rhombohedral C4SiGe3 [No. 160]; r2SCAN meta-GGA; unit cell volume (hexagonal axes): 312.1 Å³; number of formula units Z: 3; volume per atom: 13.00 Å³
tetragonal YRu2GeSi [No. 107]; r2SCAN meta-GGA; unit cell volume: 170.6 Å³; number of atoms in the cell: 10
monoclinic CaCuO2 [No. 11]; SevenNet-0 (machine-learned potential); unit cell volume: 103.9 Å³; number of formula units Z: 2
rhombohedral MgFe(CO3)2 [No. 148]; r2SCAN+rVV10; unit cell volume (hexagonal axes, 30 atoms): 280.5 Å³; volume per atom: 9.350 Å³
cubic Co2GaGe [No. 225]; WC; unit cell volume (Z = 4): 189.5 Å³
cubic Co4Ti3Fe [No. 229]; vdW-DF-cx; unit cell volume (Z = 2): 193.4 Å³
orthorhombic Pd3Pt2Al [No. 65]; r2SCAN meta-GGA; unit cell volume (12 atoms): 176.4 Å³
tetragonal Ag2HgSiS4 [No. 121]; r2SCAN meta-GGA; unit cell volume (Z = 2): 358.2 Å³
LaCd3Al2 [P6/mmm]; PET-OMat-S (machine-learned potential); unit cell volume: 138.9 Å³; number of formula units Z: 1
rhombohedral Bi2Se3 [No. 166]; r2SCAN meta-GGA; unit cell volume (hexagonal axes): 453.6 Å³; number of formula units Z: 3
rhombohedral Hf2ZnAl3 [No. 166]; PET-OMAD-S (machine-learned potential); unit cell volume (hexagonal axes): 298.8 Å³; number of atoms in the cell: 18
rhombohedral YIn2GaO6 [No. 146]; revTPSS; unit cell volume (hexagonal axes, 30 atoms): 373.6 Å³
ε-FeSi; r2SCAN+rVV10; unit cell volume (8 atoms): 86.48 Å³
tetragonal Tl2ZnF4 [No. 139]; r2SCAN meta-GGA; unit cell volume: 234.0 Å³; number of atoms in the cell: 14; volume per atom: 16.72 Å³
orthorhombic In4Te3 [No. 58]; BLYP (remark: it relaxed far from the starting structure); unit cell volume: 1106 Å³; number of formula units Z: 4
SrGeN [P4/nmm]; r2SCAN meta-GGA; unit cell volume (6 atoms): 111.6 Å³
zinc-blende GaSb [F-43m]; DFT (PBEsol); unit cell volume (8 atoms): 228.4 Å³; volume per atom: 28.56 Å³
Be2AsN3 [Cmc21]; DFT (PBEsol); unit cell volume: 207.5 Å³; number of formula units Z: 4
CsCl-type YCu; rev-vdW-DF2; unit cell volume (2 atoms): 41.20 Å³
MgNbO3F [Pc]; r2SCAN meta-GGA; unit cell volume (12 atoms): 136.8 Å³; volume per atom: 11.40 Å³
Na2Li7As3 [I4/mmm]; DFT (PBEsol); unit cell volume (96 atoms): 1491 Å³; volume per atom: 15.53 Å³
monoclinic Ca4SbB3O10 [No. 8]; MACE-MPA-0 (machine-learned potential); unit cell volume: 472.7 Å³; number of atoms in the cell: 36
ScGaN2 [P-4m2]; DFT-LDA; unit cell volume: 50.55 Å³; number of atoms in the cell: 4
tetragonal Nb4FeGa [No. 124]; r2SCAN meta-GGA; unit cell volume (12 atoms): 199.3 Å³
triclinic Rb2F13 [No. 2]; r2SCAN meta-GGA; unit cell volume: 238.7 Å³; number of atoms in the cell: 15
trigonal CdIn4As4Te [No. 164]; r2SCAN+rVV10; unit cell volume: 590.2 Å³; number of atoms in the cell: 20
triclinic WRu2 [No. 2]; r2SCAN+SOC; unit cell volume: 87.10 Å³; number of formula units Z: 2; volume per atom: 14.52 Å³
orthorhombic K2EuCdBiSb [No. 24]; SevenNet-l3i5 (machine-learned potential); unit cell volume: 902.8 Å³; number of formula units Z: 4
cubic BaSnO3 [No. 221]; optB88-vdW (remark: doubtful); unit cell volume (5 atoms): 72.60 Å³
rhombohedral MgVReO7 [No. 146]; r2SCAN meta-GGA; unit cell volume (hexagonal axes, Z = 3): 549.9 Å³; volume per atom: 18.33 Å³
Rb3Li2I5 [Immm]; DFT (PBEsol); unit cell volume: 737.0 Å³; number of formula units Z: 2
Sr2CrSbO6 [C2/m]; DFT (PBEsol); unit cell volume: 242.4 Å³; number of formula units Z: 2